Computed values

At the DFT-r2SCAN level, GaRuCoTi (F-43m, cubic) shows a permittivity at 633 nm (ε1) of 9.2 and a permittivity at 633 nm (ε2) of 26.
At the r2SCAN+rVV10 level, VTeI (P21/m, monoclinic) shows a hole mass within layers of 1.7 m_e, a hole density of states mass of 1.1 m_e, an effective density of valence states at 300 K of 3e+19 per cm³, a distance to the next valence band of its spin of 0.33 eV and a distance to the valence top of the other spin of 0.24 eV.
At the MACE-MPA-0+D3(BJ) (machine-learned potential) level, SbSBr (C2/m) shows a lowest optical phonon at the zone centre (negative if imaginary) of 46.14 cm⁻¹.
According to DFT-r2SCAN, Ta4InSiC2 (P-6m2) has a field gradient Vzz (In) of -19.4 ×10²¹ V/m², a field gradient's asymmetry (In) of 0.00, a quadrupole coupling size (In) of 362 MHz, a highest NQR line (In) of 60.3 MHz, a field gradient Vzz (Si) of -4.37 ×10²¹ V/m² and a field gradient's asymmetry (Si) of 0.00.
At the r2SCAN+rVV10 level, SnAuAg2Te4 (I-42m, tetragonal) (remark: metallic, and in good metals electrons carry most of the heat) shows a bulk over shear modulus of 4.80, a longitudinal sound speed of 3.08 km/s, a transverse sound speed of 1.24 km/s, a mean sound speed of 1.41 km/s, a Debye temperature of 132 K and a minimum lattice thermal conductivity of 0.31 W/(m K).
At the r2SCAN+U level, NaVO5As (P21/c, monoclinic) shows an energy above hull of 0.0 meV/atom and a density of 4.03 g/cm³.
At the r2SCAN+rVV10 level, In5AuTe8 (C2, monoclinic) (at T = 300 K) shows a median free path (heat carriers) of 33 nm, a median speed (heat carriers) of 1.3 km/s and a median lifetime (heat carriers) of 22 ps.
According to DFT-r2SCAN, MoCu2O3 (P21/m, monoclinic) has a volume of 12.8 Å³ per atom.
At the r2SCAN + spin-orbit coupling level, Cu2Te2Se5 (C2/m, monoclinic) (remark: The undoped crystal's own electrons and holes change the coefficient by 10 μV/K or more up to 10²¹ per cm³ at 300 K, up to 10²¹ at 600 K and up to 10²¹ at 900 K, and the second set's often at heavier doping and lower temperature too. Those values hang on the overlap, and on giving electrons and holes the same relaxation time. r2SCAN can close a real gap) shows a undoped conductivity over relaxation time (300 K) of 19 ×10¹⁸ per Ω m s, a undoped conductivity over relaxation time (600 K) of 26 ×10¹⁸ per Ω m s and a undoped conductivity over relaxation time (900 K) of 32 ×10¹⁸ per Ω m s.
According to DFT-r2SCAN, Al2CO (P-4m2, tetragonal) has an elastic constant (C11) of 351 GPa, an elastic constant (C12) of 71.6 GPa, an elastic constant (C13) of 126 GPa, an elastic constant (C33) of 179 GPa, an elastic constant (C44) of 146 GPa and an elastic constant (C66) of 97.1 GPa.
At the DFT-r2SCAN level, Rb2O2H2SeCl4 (Cmc21) shows an electrons per atom (filled shells, Rb 4p) of 6.0, a band centre from the valence band top (filled shells, Rb 4p) of -8.59 eV, an electrons per atom (filled shells, O 2p) of 4.9, a band centre from the valence band top (filled shells, O 2p) of -3.10 eV, an electrons per atom (filled shells, H 1s) of 0.3 and a band centre from the valence band top (filled shells, H 1s) of -6.69 eV.
At the r2SCAN+rVV10 level, Hf0.74La0.17Si0.09Ox glass (remark: a learned potential made the glass) shows an electronic dielectric constant of 4.11 and a static dielectric constant of 19.1.
At the DFT-r2SCAN level, Fe6AlSn (P4/mmm) shows an elongation of the equilibrium shape of 1, a flatness of the equilibrium shape of 1.16, a mean surface energy of the equilibrium shape of 1.76 J/m², a formation energy of a 5 nm particle of 0.162 eV per atom and a sphericity of the equilibrium shape of 0.95.
According to HSE06, on the structure from r2SCANh, SnZn2S4 (I-42m, tetragonal) has an electronic permittivity in HSE06 of 5.31.
At the r2SCAN+rVV10 level, P4/nmm LaOF(001) with a Pnma SrRuO3(010) overlayer shows a shortest distance across of 1.97 Å and an interface dipole of -0.99 eV.
At the r2SCAN+rVV10 level, BeRb2SiSe4 (Fddd, orthorhombic) shows a quadrupole coupling size (Be) of 0.063 MHz, a highest NQR line (Be) of 0.033 MHz, a field gradient Vzz (Si) of -0.155 ×10²¹ V/m², a field gradient's asymmetry (Si) of 0.66, a field gradient Vzz (Se) of 23.6 ×10²¹ V/m² and a field gradient's asymmetry (Se) of 0.55.
At the DFT-r2SCAN level, SnPdEr (P-62m, hexagonal) shows a nearest neighbours (Pd–Sn) of 2.77 Å and a nearest neighbours (Er–Pd) of 3.01 Å.
At the DFT (LDA) level, MoAg2Br6 (R-3, rhombohedral) (remark: doubtful: it includes the strain energy of another functional's geometry) shows a formation energy of -0.65 eV per atom.
At the DFT-r2SCAN level, PdNiMg2 (P4/mmm, tetragonal) (remark: metallic, and in good metals electrons carry most of the heat) shows a bulk over shear modulus of 2.35, a longitudinal sound speed of 5.16 km/s, a transverse sound speed of 2.69 km/s, a mean sound speed of 3.01 km/s, a Debye temperature of 365 K and a minimum lattice thermal conductivity of 0.98 W/(m K).
At the DFT-r2SCAN level, Sn2Au3Pd4 (C2/m, monoclinic) shows a nearest neighbours (Au–Au) of 2.74 Å, a nearest neighbours (Pd–Sn) of 2.77 Å and a nearest neighbours (Pd–Au) of 2.79 Å.
At the r2SCAN+rVV10 level, I4/mmm NbPd3(001) on P63/mmc WSe2(0001) (remark: this method failed a lab check: work of separation) shows a work of separation of 1.24 J/m².
At the DFT-r2SCAN level, Rh7Y3P2 (Cmmm, orthorhombic) shows an interband ε2 (0.5 eV) of 50, an interband ε2 (0.75 eV) of 43, an interband ε2 (1 eV) of 37, an interband ε2 (1.25 eV) of 37, an interband ε2 (1.5 eV) of 30 and an interband ε2 (2 eV) of 26.
According to DFT-r2SCAN, Au3Cu2Pt2 (P-1, triclinic) has a mean Bader basin volume (Pt) of 17.1 Å³, a mean Bader basin volume (Cu) of 11.1 Å³ and a mean Bader basin volume (Au) of 17.0 Å³.
At the r2SCAN shifted to the HSE06 gap level, CsB9H14 (P-1, triclinic) shows a refractive index at long wavelengths of 1.75, an electronic permittivity of 3.07, a refractive index at 589 nm of 1.78, a birefringence at long wavelengths of 0.082, a birefringence at 589 nm of 0.100 and a Abbe number of 32.